With r²SCAN, we obtain for Pa2Ir6B [Fm-3m] a reflectivity for light of wavelength 450 nm of 49 %, a reflectivity for light of wavelength 550 nm of 51 %, a reflectivity for light of wavelength 633 nm of 52 % and a reflectivity for light of wavelength 650 nm of 51 %.

Calculations on Ca6Bi2AsP [P21/c] with r2SCAN+rVV10 shifted to the HSE06 gap yield a computed absorption onset relative to the band gap of 0.16 eV, a threshold energy for direct absorption of 10 per micrometer of 2.09 eV, an α$_{direct}$ at λ = 589 nm of 11 per μm and a η$_{max}$ of an ideal 0.5 μm thick solar cell (direct transitions only) of 28.4 %.

With r2SCAN+rVV10, we obtain for the (101) surface of SrPd$_{2}$Bi$_{2}$ [P4/nmm, tetragonal] (outermost layer PdBi, subsurface PdBi and Sr) an average surface stress (f$_{xx}$ + f$_{yy}$)/2 (positive in tension) of 1.4 N/m.

With HSE06, we obtain for a C$_{\mathrm{O}}$-N$_{\mathrm{O}}$ pair in quartz (silicon(IV) oxide) [P3$_{2}$21, trigonal] (remark: C_O–N_O(+3) may not be converged; the host may rearrange around C_O–N_O(+3); shallow levels aren't counted) a highest stable charge state of 3 e.

With HSE06, we obtain for Ga on Hf's site next to Sr on Hf's site in HfZrO4 [Pc] (an ordered alloy) (remark: the host may rearrange around Ga_Hf–Sr_Hf(-1)) a (-3/-1) level relative to the valence band maximum of 1.81 eV and a (-3/-1) level's depth below the conduction band minimum of 3.77 eV.

With r2SCAN+rVV10, we obtain for I4/mmm Pt2Si(100) on Fddd RuGa2(111) a shortest interatomic distance across the interface of 2.46 Å and an interface dipole barrier of 0.69 eV.

Calculations on ZnInGaTe$_{3}$S [P1, triclinic] with r2SCAN+rVV10 yield a G of 20.1 GPa, a modulus of elasticity in tension of 50.8 GPa, a Poisson coefficient of 0.26, a ρ of 5.34 g cm⁻³, a bulk modulus of elasticity of 35.4 GPa and a universal anisotropy factor A$_{U}$ of 1.2.

Calculations on FrKI$_{2}$ [R$\bar{3}$m, rhombohedral] (+1.5% (0001) biaxial strain) with r²SCAN yield a (0001) out-of-plane strain of -1.697 %.

Calculations on V$_{5}$W$_{4}$Fe [P4/mmm, tetragonal] with r²SCAN yield a real part of the relative permittivity at 633 nm of -2.2 and an imaginary part of the dielectric function at 633 nm of 26.

Calculations on Ca3In2N4 [C2/c] with r²SCAN yield an avg. Bader charge (Ca) of 1.47 e, an avg. Bader charge (In) of 1.30 e and an avg. Bader charge (N) of -1.75 e.

With r²SCAN, we obtain for Nb3WMo [C2/m] a shortest W–W bond length of 2.73 Å and a nearest-neighbour Nb–Mo distance of 2.75 Å.

Calculations on a-SiAlBPO$_{x}$ (Si:Al:B:P = 35:31:20:14) with r2SCAN+rVV10 (remark: a learned potential made the glass) yield an average Born effective charge of Al of 2.72 e, an average Born effective charge of B of 2.18 e, an average Born effective charge of O of -1.59 e, an average Born effective charge of P of 3.50 e and an average Born effective charge of Si of 3.16 e.